Computed values

r2SCAN run on Cu2HgSiSe4 in Pmn2_1, no. 31 finished: one-dimensional root-mean-square displacement of mercury at 0 K = 4.5 pm, one-dimensional root-mean-square displacement of mercury at 300 K = 15.4 pm
r2SCAN run on MgB9N in R-3m, no. 166 finished: one-dimensional root-mean-square displacement of boron at 0 K = 5.0 pm, one-dimensional root-mean-square displacement of boron at 300 K = 5.7 pm, one-dimensional root-mean-square displacement of nitrogen at 0 K = 4.5 pm, one-dimensional root-mean-square displacement of nitrogen at 300 K = 5.4 pm, one-dimensional root-mean-square displacement of magnesium at 0 K = 6.2 pm, one-dimensional root-mean-square displacement of magnesium at 300 K = 10.4 pm
r2SCAN run on ordered Mg0.25Zn0.75O in Cm, no. 8 finished: one-dimensional root-mean-square displacement of oxygen at 0 K = 5.4 pm, one-dimensional root-mean-square displacement of oxygen at 300 K = 8.1 pm, one-dimensional root-mean-square displacement of magnesium at 0 K = 5.0 pm, one-dimensional root-mean-square displacement of magnesium at 300 K = 8.0 pm, one-dimensional root-mean-square displacement of zinc at 0 K = 4.2 pm, one-dimensional root-mean-square displacement of zinc at 300 K = 8.4 pm
r2SCAN run on ordered In0.75Al0.25Sb in I-42m, no. 121 finished: one-dimensional root-mean-square displacement of aluminum at 0 K = 5.5 pm, one-dimensional root-mean-square displacement of aluminum at 300 K = 11.3 pm, one-dimensional root-mean-square displacement of indium at 0 K = 4.3 pm, one-dimensional root-mean-square displacement of indium at 300 K = 12.2 pm, one-dimensional root-mean-square displacement of antimony at 0 K = 4.0 pm, one-dimensional root-mean-square displacement of antimony at 300 K = 11.0 pm